Simulation summary

InGa (Cmmm) | PET-OMat-S (machine-learned potential) | energy of mixing from In and Ga in the I4/mmm structure: 26.63 meV/atom
CsDy(SeO4)2 (P-3, No. 147) | DFT (r2SCAN) | distance to the next valence band: 0.00 eV
CmPN2 (C2/c, No. 15) | r2SCAN shifted to the HSE06 gap | theoretical onset above band gap: 0.75 eV | onset of direct absorption at 10 per μm: 2.91 eV | direct absorption at 589 nm: 0.00 per μm | efficiency of an ideal solar cell 0.5 μm thick by direct absorption: 7.0 %
CrVS4 (P-6m2, No. 187) | r2SCAN+rVV10 shifted to the HSE06 gap | refractive index at long wavelengths: 3.87 | electronic permittivity: 14.9 | refractive index at 589 nm: 3.82 | birefringence at long wavelengths: 1.171 | birefringence at 589 nm: 0.886 | onset of direct absorption at 1 per μm: 1.05 eV
Pd5GaSe (P4/mmm, No. 123) | DFT (r2SCAN) | states at the Fermi level: 0.54 per eV per atom
In3GaP2As2 (Amm2, No. 38), shear strain of +1.12% between the [100] and [010] directions | hybrid DFT (HSE06) | theoretical band gap: 0.77 eV
AuCu (I4_1/amd, No. 141), (1 0 0)-oriented surface, 11.3-Å-thick slab | DFT (PBEsol) | surface energy: 1.46 J/m2
Mg(NH3)2Cl2 (Imma) | r2SCAN+rVV10 | bulk over shear modulus: 2.06 | longitudinal sound speed: 4.80 km/s | transverse sound speed: 2.61 km/s | mean sound speed: 2.91 km/s | Debye temperature: 389 K | minimum lattice thermal conductivity: 1.1 W/(m K)
ScZrPtCu (F-43m, No. 216) | DFT (r2SCAN) | bulk modulus: 137 GPa
TaMnGaC (P-3m1, No. 164) | DFT (r2SCAN) | bulk modulus: 178 GPa
GdTaO4 (P2/c, No. 13), under biaxial strain of -2% in the (001) plane | hybrid DFT (HSE06) | lowest optical phonon at the zone centre (negative if imaginary): 111.8 cm⁻¹
Cu6AuSi2 (C2/m, No. 12) | DFT (r2SCAN) | mean Bader charge (Cu): 0.05 e | mean Bader charge (Au): -0.62 e | mean Bader charge (Si): 0.17 e
Cr3Al9Si (P6_3/mmc, No. 194) | DFT (r2SCAN) | formation energy: -0.14 eV/atom
CuCo2Se4 (C2/m) | DFT (r2SCAN) | mean interband ε2 from 800 to 2500 nm: 23
Ga4Sb3As (I-42m) | DFT (r2SCAN) | volume: 27.2 Å³/atom
BaCa2O3 (P2/m, No. 10) | DFT (r2SCAN) | density: 4.51 g/cm³ | energy above competing phases: 54 meV/atom | cohesive energy: 5.47 eV/atom
NiP2O7 (C2, No. 5) | r2SCAN+U | magnetic moment: 0.00 μB/atom
CuFe3Ni3 (R3m, No. 160) | DFT (PBEsol) | spin polarisation near the Fermi level: -46.77 %
VFeNi6 (P4/mmm, No. 123) | DFT (r2SCAN) | electrons per atom (filled shells, V 3d): 3.9 | band centre from the Fermi level (filled shells, V 3d): -2.98 eV | electrons per atom (filled shells, Fe 3d): 6.5 | band centre from the Fermi level (filled shells, Fe 3d): -4.01 eV | electrons per atom (filled shells, Ni 3d): 8.8 | band centre from the Fermi level (filled shells, Ni 3d): -2.47 eV
Y4Nb2Sn3C3 (C2/c, No. 15) | DFT (r2SCAN) | mean Bader charge (Y): 1.65 e | mean Bader charge (Nb): 1.32 e | mean Bader charge (Sn): -1.02 e | mean Bader charge (C): -2.06 e
Ti2Zn2Al (Cmmm, No. 65) | DFT (r2SCAN) | site moments (Ti): 0.68 μB
InAsS3 (Pnma, No. 62), point defect V_In | r2SCAN+rVV10 with HSE06 band edges (remark: further charges may be stable) | zero phonon line (hole capture at charge +2): 1.22 eV | relaxation energy (hole capture at charge +2): 1.35 eV
Ti2FeCo2IrAl2 (P-4m2, No. 115) | DFT (r2SCAN) | log moment slope with log volume: 3.88 | hydrostatic bulk modulus: 183 GPa
Ag2CuInS4 (I-4, No. 82) | DFT (r2SCAN) | volume: 22.0 Å³/atom